First-principles data

r2SCAN+rVV10 run on rhombohedral Ba₂OS (R3̄m) finished: VB1–VB2 splitting = 0.00 eV
r2SCAN+rVV10 with HSE06 band edges run on α-GeTe, germanium-site rhodium, growth conditions giving the lowest defect formation energy (remark: further charges may be stable) finished: formation energy (charge 0, Fermi level at VBM) = 1.85 eV, formation energy (charge -1, Fermi level at VBM) = 2.18 eV, formation energy (charge -2, Fermi level at VBM) = 2.38 eV, formation energy (charge -3, Fermi level at VBM) = 2.59 eV
r²SCAN run on hexagonal LiCu₂Sn (P6₃/mmc) finished: electronic density of states at the Fermi level N(EF) = 0.21 per eV per atom
r²SCAN run on monoclinic InSn₂ (C2/m) finished: 450 nm reflectance = 88 %, 550 nm reflectance = 87 %, 633 nm reflectance = 86 %, 650 nm reflectance = 86 %
r2SCAN+rVV10 run on cotunnite-type EuCl₂ finished: formation energy relative to the convex hull = 0.0 meV atom⁻¹, E_coh = 4.51 eV atom⁻¹, theoretical density = 5.04 g/cc [measured: density 4.856 g/cm³ (PbCl2 type, 298 K, X-ray diffraction)]
r²SCAN run on SrAl4 (I4/mmm) finished: upper limit of the phonon spectrum = 377 1/cm, first moment of the normalized phonon density of states = 206 1/cm, Debye temperature θD from the average phonon frequency = 395 K, maximum phonon gap = 45 1/cm, zero-point energy = 38.3 meV atom⁻¹, specific heat capacity at constant volume cV (T = 298 K) = 0.580 J/g·K
r2SCAN+rVV10 run on monoclinic TaSe₃ (P2₁/m), T = 300 K finished: median phonon MFP for thermal transport = 64 nm, median group velocity of heat-carrying phonons = 2.1 km s⁻¹, τ_median of heat-conducting phonons = 30 ps
HSE06 with spin–orbit coupling run on monoclinic AgZnInTe₃ (Cm), n-type conduction finished: thermopower S with 1e+18 carriers/cm³ at room temperature = -201 uV/K, thermopower S with 1e+19 carriers/cm³ at room temperature = -66 uV/K, thermopower S with 1e+20 carriers/cm³ at room temperature = -48 uV/K
r2SCAN+rVV10 run on trigonal LaCuI (P3̄m1) finished: formation energy per atom = -0.90 eV atom⁻¹
r2SCAN+D3(BJ) run on hexagonal HfSSe (P6₃mc) finished: average volume per atom = 24.0 Å3/atom
GGA-PBEsol run on monoclinic Sn₂HfGeN₄ (Cm), ε_[010] = +3%, uniaxial finished: average volume per atom = 15.5 Å3/atom
r²SCAN run on hexagonal EuNi₃N₃ (P6/mmm) finished: magnetic moment = 0.70 μB/atom
PET-MAD-S 1.6+D3(BJ) (machine-learned potential) run on triclinic C₁₀H₁₈Br₂N₄S₂Sn (P1̄), ε_[010] = -2.4%, uniaxial (remark: doubtful: the cells may differ in a second way, such as a distortion that only some of them made, so their differences needn't come from the stated change) finished: energy difference ΔE with respect to the unstrained lattice = 0.136 meV atom⁻¹
SCAN run on monoclinic BaB₂C₄ (C2) finished: magnetic moment = 0.00 μB/atom
r²SCAN run on tetragonal In₂SnTe₄ (I4̄) (remark: signs depend on the cell's orientation) finished: second-harmonic generation coefficient d14 = 301 pm/V, second-harmonic generation coefficient d31 = 23.9 pm/V
MACE-MPA-0 (machine-learned potential) run on rhombohedral LaY₃O₆ (R3), lanthanum-site strontium, 1/4 substitution finished: ΔE_sub = 2.29 eV
r2SCAN with HSE06 band edges run on monoclinic CaV₂O₆ (C2/m), calcium-site neodymium, growth conditions giving the lowest defect formation energy (remark: further charges may be stable) finished: formation energy (charge +1, Fermi level at VBM) = -2.35 eV, formation energy (charge 0, Fermi level at VBM) = 1.08 eV
r²SCAN run on monoclinic Cu₂CdSnSeS₃(201̄) surface (Cm), terminated by CdSnS₂ over Cu₂SeS, from the bulk band edges finished: E_vac − E_CBM = 4.92 eV
MACE-MPA-0 (machine-learned potential) run on γ-Ca2SiO4 (Pnma) finished: formation energy per atom = -3.23 eV atom⁻¹ [measured: formation enthalpy -2253 kJ/mol (γ, 298 K)]
r²SCAN run on monoclinic CaAlSiN₃ (P2₁) finished: formation energy relative to the convex hull = 0.0 meV atom⁻¹, E_coh = 5.64 eV atom⁻¹, theoretical density = 3.25 g/cc [measured: CaAlSiN3 (Cmc21): density 3.26 g/cm³ (Eu2+-activated phosphor)]
r²SCAN run on tetragonal CeIr₂Si (I4₁/amd) finished: C11 = 251 GPa, C12 = 105 GPa, C13 = 135 GPa, C33 = 292 GPa, C44 = 56.2 GPa, C66 = 97.3 GPa
r²SCAN run on Ba2SrWO6 (C2/m), (11-1) surface, ending in O over 2 Ba, from the bulk band edges finished: E_vac − E_CBM = 0.98 eV
HSE run on monoclinic BaBiMgF₇ (P2₁/c) finished: computed band gap = 6.86 eV
r²SCAN run on Fe4NiIr (P21/m) finished: mean Bader atomic volume of iron = 11.2 Å^3, mean Bader atomic volume of nickel = 11.0 Å^3, mean Bader atomic volume of iridium = 17.4 Å^3